formula	space group	method	shortest distance from Se to its first shell of neighbours [Å]	longest distance from Se to its first shell of neighbours [Å]
FrAgCu2Se2	C2/m	r2SCAN	2.278	2.537